Computed values

| Compound | Space group | Case | Functional | Remark | Seebeck coefficient (1e+18 cm⁻³ doping, 600 K) [uV/K] | Seebeck coefficient (1e+19 cm⁻³ doping, 600 K) [uV/K] | Seebeck coefficient (1e+20 cm⁻³ doping, 600 K) [uV/K] | Seebeck coefficient (1e+21 cm⁻³ doping, 600 K) [uV/K] |
|---|---|---|---|---|---|---|---|---|
| K3VO2(SO4)2 | P21 | holes | r²SCAN + spin-orbit coupling | The holes are so heavy that they may hop rather than move in bands, which the calculation assumes | 834 | 635 | 437 | 240 |
| In2BiS4 | Imma | mobile holes (h⁺) | r²SCAN + spin-orbit coupling | The undoped crystal's own electrons and holes change the coefficient by 10 μV/K or more up to 10²¹ per cm³ at 300 K, up to 10²¹ at 600 K and up to 10²¹ at 900 K, and the second set's often at heavier doping and lower temperature too. Those values, of which some even have their sign reversed, hang on the overlap, and on giving electrons and holes the same relaxation time. r2SCAN can close a real gap. HSE06 gives these bands no gap | -6 | -6 | -7 | -11 |
| strontium lutetium oxide | Pnma | mobile holes (h⁺) | r²SCAN + spin-orbit coupling | - | 753 | 555 | 358 | 173 |
| CuTe2Br | P21/c | mobile holes (h⁺) | HSE06 + spin-orbit coupling | - | 704 | 506 | 310 | 130 |